Simulation summary

With DFT-r2SCAN, we obtain for rhombohedral TlGeI₃ (R3̄, no. 148) a direction-averaged hole mass m_h (harmonic mean) of 0.709 mₑ, an elastic stiffness constant C11 of 9.18 GPa, an elastic stiffness constant C12 of 7.52 GPa, an elastic stiffness constant C13 of 5.86 GPa and an elastic stiffness constant C33 of 10.35 GPa.
With mTASK, we obtain for tetragonal Ni₂PtCoSi₄ (I4mm, no. 107) a computed energy band gap of 0.00 eV.
With DFT-r2SCAN, we obtain for orthorhombic InPdY (Pnma, no. 62) a D(E_F) of 0.49 per eV per atom.
Calculations on the (1 1 1̄) face of β-CdC₂O₄ with r2SCAN+rVV10 yield a surface ionization potential of 7.15 eV.
Calculations on Ag₂F(011̄1) [P3̄m1] with a PtSe₂(0001) [P3̄m1] overlayer with r2SCAN+rVV10 yield a W_sep of 0.80 J m⁻², a shortest nearest-neighbour distance across the interface of 2.67 angstrom and a ΔΦ (PtSe₂ relative to Ag₂F) of 0.21 eV.
Calculations on ZnMnIn2O6 (R3) with r2SCAN + SOC yield a magnetocrystalline anisotropy constant of 0.036 MJ/m³, a magnetocrystalline anisotropy energy of 0.025 meV per magnetic atom and a spin magnetization of 0.31 T.
With DFT-r2SCAN, we obtain for Ba6PtRu2O12Cl2 (P-3m1) (at 300 K) a phonon frequency at 50% of cumulative κ_lat (grain size 100 nm) of 50 cm^-1 and a phonon frequency at 90% of cumulative κ_lat (grain size 100 nm) of 377 cm^-1.
With r2SCAN+rVV10, we obtain for monoclinic C₁₂H₁₅BrN₂O₂ (P2₁/m, no. 11) a single-crystal elastic constant C44 of 1.3 GPa, a single-crystal elastic constant C55 of 10.4 GPa, a single-crystal elastic constant C66 of 4.3 GPa, a single-crystal elastic constant C15 of 2.2 GPa, a single-crystal elastic constant C25 of -1.7 GPa and a single-crystal elastic constant C35 of -1.8 GPa.
With DFT-r2SCAN, we obtain for vanadium on the Sn site in fluorite-type Sn₂Pt (Fm3̄m, no. 225) (1 out of 16) a lattice parameter a of 6.444 angstrom, a mean dopant–neighbour distance over the 4 closest atoms of 2.750 angstrom and a volume change per atom of -1.838 %.
With DFT-r2SCAN, we obtain for NbIr2 (I41/amd) an enthalpy of formation of -0.64 eV per atom.
Calculations on orthorhombic Zr₉S (Fddd, no. 70) with DFT-r2SCAN yield a density of 6.39 g/cm^3, a decomposition energy ΔE_d (compound minus competing phases) of 93 meV atom⁻¹, a cohesive energy of 5.70 eV per atom and a density of states at the Fermi energy of 1.09 per eV per atom.
With r2SCAN+SOC, we obtain for the neutral In vacancy in hexagonal Ga₂In₃Ba₃ (P6₃/mmc, no. 194) (periodic cell with 32 atoms) an electronic DOS in a window of about ±0.4 eV centered on the Fermi energy of 0.503 states/eV per atom.